Q: What does r2SCAN + SOC give for mobile holes (h⁺) in alpha-arsenic tritelluride (remark: The undoped crystal's own electrons and holes change the coefficient by 10 μV/K or more up to 10¹⁹ per cm³ at 600 K and up to 10²⁰ at 900 K, and the second set's often at heavier doping and lower temperature too. Those values, of which some even have their sign reversed, hang on the gap, and on giving electrons and holes the same relaxation time. r2SCAN usually makes a gap too narrow. HSE06 gives these bands a gap of 0.58 eV)?
A: The Seebeck coefficient S at T = 600 K and doping concentration 1e+18 cm⁻³ is 110 μV/K, the Seebeck coefficient S at T = 600 K and doping concentration 1e+19 cm⁻³ is 376 μV/K, the Seebeck coefficient S at T = 600 K and doping concentration 1e+20 cm⁻³ is 218 μV/K and the Seebeck coefficient S at T = 600 K and doping concentration 1e+21 cm⁻³ is 89 μV/K.

Q: What does GGA-PBEsol give for Pb4Ta2O9 in P63/m (remark: doubtful)?
A: The hole effective mass (harmonic mean over directions) is 1.474 mₑ.

Task: estimate the HSE result for Cu3WAs2 in No. 115.
Answer: lowest zone-center optical phonon frequency (negative if imaginary) 69.75 cm^-1

Task: estimate the r2SCAN+U result for Li4V5O10 in No. 1.
Answer: energy above the convex hull 42 meV per atom and density ρ 4.11 g/cm^3

Q: What does HSE give for B2 calcium telluride (pressure: 1.5 GPa)?
A: The theoretical Eg^dir is 0.324 eV.

Q: What does r²SCAN give for Ni4Cu4Zn in No. 139?
A: The orbital-resolved DOS at EF for Ni 3d (eV⁻¹ per Ni atom) is 0.86, the orbital-resolved DOS at EF for Cu 3d (eV⁻¹ per Cu atom) is 0.13 and the orbital-resolved DOS at EF for Zn 3d (eV⁻¹ per Zn atom) is 0.009.

Q: What does r²SCAN give for CaCu4Ga8 in I4/mmm?
A: The per-atom electron population of the occupied Cu(3d) states is 9.7, the occupied Cu 3d band center relative to the Fermi level is -3.88 eV, the per-atom electron population of the occupied Ga(4s) states is 1.2, the occupied Ga 4s band center relative to the Fermi level is -6.63 eV, the per-atom electron population of the occupied Ga(4p) states is 2.3 and the occupied Ga 4p band center relative to the Fermi level is -4.31 eV.

Task: estimate the r2SCAN+rVV10 result for the Ta(100)/single-layer MoTe2 junction (remark: the sheet didn't stay whole).
Answer: energy per unit area to separate the interface into unrelaxed slabs 1.968 J/m2, vertical separation dz at the interface 2.545 Å, work function Φ of the contact 3.936 eV and shift of the vacuum level caused by the 2D overlayer 0.307 eV

Q: What does r2SCAN+rVV10 give for C6N2Se2S2Cl2 in P21/c?
A: The avg. Bader charge (C) is 0.22 e, the avg. Bader charge (N) is -1.18 e, the avg. Bader charge (Se) is 0.73 e, the avg. Bader charge (S) is 0.01 e and the avg. Bader charge (Cl) is -0.21 e.

Task: estimate the BEEF-vdW result for ZrPtSn in F-43m (+1.5% uniaxial strain along [001]).
Answer: lowest zone-center optical phonon frequency (negative if imaginary) 154.7 cm^-1

Q: What does r2SCAN with HSE06 band edges give for a chromium atom occupying a magnesium lattice site (CrMg) in MgSeO4 (magnesium selenate) in No. 63 (remark: further charges may be stable)?
A: The (2-/4-) thermodynamic transition level above the valence band edge is 4.99 eV.

Task: estimate the r2SCAN + SOC result for CuBS2 in No. 4 (remark: The undoped crystal's own electrons and holes change the coefficient by 10 μV/K or more up to 10¹⁸ per cm³ at 900 K, and the second set's often at heavier doping and lower temperature too. Those values hang on the gap, and on giving electrons and holes the same relaxation time. r2SCAN usually makes a gap too narrow. HSE06 gives these bands a gap of 1.96 eV).
Answer: 600 K conductivity-to-relaxation-time ratio (undoped) 0.00017 ×10¹⁸ per Ω m s and 900 K conductivity-to-relaxation-time ratio (undoped) 0.014 ×10¹⁸ per Ω m s